Simulation summary

Within r2SCAN+rVV10, MnNb₃P₄ in #58 is found to have a total spin moment of 0.00 μB per formula unit. Nb₂CrTaC₄ in #12 was studied in r2SCAN meta-GGA (remark: another spin order may be lower), where its total magnetic moment equals 1.81 μB per formula unit. Within r2SCAN+rVV10, As4TeSe5 in P21 is found to have a magnetic moment of 0.00 μB per formula unit. Within DFT (PBE), NiFe₂Mn₃ in #25 (remark: doubtful; another spin order may be lower) is found to have a net moment of 2.22 μB per formula unit.